## rock-salt TiN [Fm-3m]
optB88-vdW results
unit cell volume (8 atoms): 76.56 Å³

## InGaP2 [P3m1]
PBE results
cell volume: 94.76 Å³
number of formula units Z: 1

## NiIr2Ga2Ge2 [P4/mmm, no. 123]
r²SCAN results
conventional cell volume: 101.8 Å³
number of atoms in the cell: 7

## NaSb3F10 [P63]
r²SCAN results
unit-cell volume: 447.7 Å³
number of formula units Z: 2

## Ga3AlAs4 [Cc, no. 9]
GFN1-xTB (tight binding) results
cell volume: 748.8 Å³
number of atoms in the cell: 32

## Al6PAs3Sb2 [P3m1, no. 156]
PET-OMat-S (machine-learned potential) results
unit cell volume: 302.1 Å³
number of formula units Z: 1

## AlAs (aluminum arsenide) [P42/mnm, no. 136]
r²SCAN results
unit cell volume: 191.5 Å³
number of formula units Z: 4

## AuCrO2 [R-3m, no. 166]
SevenNet-0 (machine-learned potential) results
remark: not the ground state
volume of the unit cell (hexagonal axes): 152.2 Å³
number of formula units Z: 3

## GaAlBiSb [Cc]
r²SCAN results
cell volume: 489.5 Å³
number of atoms in the cell: 16
volume per atom: 30.60 Å³

## SrPtSn [P4/nmm, no. 129]
HISS results
conventional cell volume: 162.7 Å³
number of formula units Z: 2
volume per atom: 27.11 Å³

## FeRuF6 [R-3, no. 148]
r2SCAN+U results
cell volume (hexagonal axes): 298.1 Å³
number of atoms in the cell: 24

## K3SI [R3, no. 146]
r2SCAN+D4 results
cell volume (hexagonal axes): 638.8 Å³
number of formula units Z: 3

## T12-silicon
r²SCAN results
unit cell volume: 250.1 Å³
number of atoms in the cell: 12

## Ge3Sn2Si3 [Cm, no. 8]
GFN1-xTB (tight binding) results
volume of the conventional unit cell (16 atoms): 402.0 Å³

## TaNb6In [Pm-3, no. 200]
r²SCAN results
conventional cell volume: 148.0 Å³
number of atoms in the cell: 8

## BaGeO [R-3m, no. 166]
PBEsol results
unit cell volume (hexagonal axes): 440.2 Å³
number of atoms in the cell: 18

## fcc cesium
B3LYP results
cell volume: 497.9 Å³
number of atoms in the cell: 4
volume per atom: 124.5 Å³

## Er2Ni21B6 [Fm-3m, no. 225]
PBE results
volume of the unit cell: 1203 Å³
number of formula units Z: 4

## famatinite-type Cu3AsSe4
PBEsol results
unit-cell volume: 335.5 Å³
number of formula units Z: 2

## Ta4Ag [I4/m, no. 87]
PBEsol results
unit cell volume (10 atoms): 176.2 Å³
volume per atom: 17.62 Å³

## Sr6Ni2RuO12 [C2/m, no. 12]
r2SCAN+U results
unit-cell volume (42 atoms): 555.2 Å³

## K2CuIrH6 [P-3m1]
PBEsol0+SOC results
volume of the conventional unit cell (10 atoms): 136.0 Å³
volume per atom: 13.60 Å³

## Sn2CN4 [Aea2, no. 41]
optB88-vdW results
volume of the unit cell: 528.4 Å³
number of atoms in the cell: 28
volume per atom: 18.87 Å³

## TaAs (tantalum arsenide) [I41md, no. 109]
WC results
cell volume V (8 atoms): 138.1 Å³